{"compound": "Y3Au2Zn9", "space_group": "Immm, orthorhombic", "method": "r2SCAN", "remark": "metallic, and in good metals electrons carry most of the heat", "bulk over shear modulus": 2.20, "longitudinal sound speed [km/s]": 4.26, "transverse sound speed [km/s]": 2.27, "mean sound speed [km/s]": 2.53, "Debye temperature [K]": 289, "minimum lattice thermal conductivity [W/(m K)]": 0.72}